Computed values

Q: What does r2SCAN+rVV10 give for Ba8IrAu2 in C2/m, #12?
A: The bulk modulus is 12 GPa.

Task: estimate the r2SCAN+rVV10 result for C10H7N5O2 in Cc, #9.
Answer: bulk modulus 14 GPa

Q: What does HSE give for TaMo2 in Fd-3m, #227 (on the lattice of TaCr2)?
A: The bulk modulus is 555 GPa.

Task: estimate the r²SCAN result for ScIn7 in Fm-3m, #225.
Answer: bulk modulus 52 GPa

Task: estimate the GGA-PBEsol result for CuZr2Sb3 in P-4m2, #115.
Answer: bulk modulus 103 GPa

Q: What does r²SCAN give for Ba2Pd6AgB in R-3m?
A: The bulk modulus is 82 GPa.

Q: What does PET-OMat-S (machine-learned potential) give for CdHgRu4P2 in C2/m (2 + 2 superlattice)?
A: The bulk modulus is 138 GPa.

Task: estimate the HSE result for HfMnCoSn in F-43m, #216.
Answer: bulk modulus 188 GPa

Task: estimate the r²SCAN result for MnCu4In in P63mc, #186.
Answer: bulk modulus 127 GPa

Q: What does r2SCAN+U give for Ni5ZrO4(BO3)2 in Pmc21, #26?
A: The bulk modulus is 169 GPa.

Task: estimate the r2SCAN+rVV10 result for NaCa11Sb6 in P4/nmm, #129.
Answer: bulk modulus 35 GPa

Q: What does r²SCAN give for ScZrN in P-6m2, #187?
A: The bulk modulus is 125 GPa.